Computed values

PBEsol+DMFT run on MgCoGe (P4/nmm), cobalt-site iridium (Ir_Co), 1 in every 8 substituted finished: largest lasting moment of a d shell in the paramagnet = 0.183 μB, largest instantaneous moment of a d shell = 1.373 μB
r²SCAN+U run on Li2CoFeO4 (R-3m) finished: calculated band gap = 1.65 eV
r²SCAN + SOC run on LaSc2Fe (P4/mmm) finished: orbital moments (spins along c, Sc) = -0.001 μB, orbital moments (spins along a, Sc) = -0.003 μB
r²SCAN+rVV10 run on amorphous Si66Zr19Mg15 oxynitride with 35% N (remark: a learned potential made the glass) finished: Cahill-Pohl minimum thermal conductivity at 300 K = 1.3 W/(m K), Cahill-Pohl minimum thermal conductivity at high temperature = 1.6 W/(m K), longitudinal speed of sound = 6.97 km/s, transverse speed of sound = 3.94 km/s